PET-OMAD-S (machine-learned potential) run on orthorhombic PdSi, biaxial ε∥ = -1%, (001) plane finished: lowest zone-center optical phonon frequency (negative if imaginary) = 96.53 cm^-1
r2SCAN+rVV10 run on Tl2CrNp2S6 (space group C2/m) finished: number of 6s electrons per thallium atom in filled states = 1.9, number of 6p electrons per thallium atom in filled states = 0.9, number of 3d electrons per chromium atom in filled states = 4.6, number of 6d electrons per neptunium atom in filled states = 2.1, number of 5f electrons per neptunium atom in filled states = 4.0, number of 3p electrons per sulfur atom in filled states = 4.5